Calculated properties

With r2SCAN+rVV10, we obtain for monoclinic AlMn3Te6 [Pm, #6] a magnetic moment per formula unit of 12.0 μB.